First-principles data

* zinc-blende CdTe [F-43m]: MS2 cell volume 273.8 Å³, number of formula units Z 4
* Ca4RuIrRh2N4 [Fmmm, orthorhombic]: HSE03+SOC cell volume 766.0 Å³, number of formula units Z 4
* WNi8 [I4/mmm, tetragonal]: DFT-r2SCAN cell volume (18 atoms) 196.7 Å³
* zirconium germanate (ZrGeO4) [R-3m, rhombohedral]: optB86b-vdW cell volume (hexagonal axes) 183.6 Å³, number of atoms in the cell 18
* YPtAu2 [I-4m2, tetragonal]: DFT-r2SCAN cell volume (8 atoms) 149.6 Å³, volume per atom 18.70 Å³
* CsZnAlSe3 [Pm, monoclinic]: DFT-r2SCAN cell volume (Z = 2) 347.4 Å³
* MgCu2SiSSe3 [Cm, monoclinic]: DFT (LDA) cell volume 323.0 Å³, number of atoms in the cell 16
* TiPd2 [I4/mmm, tetragonal]: EAM (force field) (remark: doubtful: it relaxed to a cell whose proportions differ from the given one's by over 8%) cell volume 97.61 Å³, number of formula units Z 2, volume per atom 16.27 Å³
* Ba3SrCu4O6 [P1, triclinic]: MACE-MPA-0+D3(BJ) (machine-learned potential) cell volume 285.8 Å³, number of formula units Z 1, volume per atom 20.42 Å³
* Hf2Ge2SeS [P4mm]: DFT-HSE06 cell volume (6 atoms) 108.2 Å³, volume per atom 18.03 Å³
* Ti2IrAl5 [C222, orthorhombic]: PET-OMat-S (machine-learned potential) cell volume (Z = 2) 247.1 Å³
* Nb2SC MAX phase: DFT-r2SCAN cell volume (Z = 2) 110.4 Å³, volume per atom 13.80 Å³
* Ta35AgTe5Se5 [I4, tetragonal]: r²SCAN+rVV10 cell volume (Z = 2) 1863 Å³
* CdZnTe2 [P3m1, trigonal]: DFT-PBEsol cell volume 124.2 Å³, number of formula units Z 1
* Sr2In2O5 [P4/mmm, tetragonal]: DFT-PBEsol cell volume 135.1 Å³, number of atoms in the cell 9
* LaYPt4Ga4 [P4mm]: PET-MAD-S 1.6 (machine-learned potential) cell volume (10 atoms) 189.5 Å³
* LaSi2TaO8 [I-4m2]: MACE-MPA-0 (machine-learned potential) cell volume (Z = 2) 290.4 Å³, volume per atom 12.10 Å³
* SnZnO2 [P4mm, tetragonal]: r²SCAN+D3(BJ) cell volume (Z = 3) 186.2 Å³
* W4Ta3Mo [Pm]: PET-OMat-S (machine-learned potential) cell volume 137.4 Å³, number of atoms in the cell 8, volume per atom 17.17 Å³
* Mo5S7SeTe2 [Cm]: r²SCAN+D3(BJ) cell volume 593.3 Å³, number of atoms in the cell 30
* Ba2NbSnO6 [P4/mmm, tetragonal]: DFT-PBE cell volume 149.7 Å³, number of atoms in the cell 10
* PbCuPt2O6 [Cmmm, orthorhombic]: DFT (LDA) (remark: doubtful) cell volume (Z = 2) 237.1 Å³
* LiHfCu4 [F-43m]: BLYP cell volume (Z = 4) 347.5 Å³, volume per atom 14.48 Å³
* Cs2Pb2Cl3Br3 [P4mm]: DFT-PBEsol cell volume (10 atoms) 383.3 Å³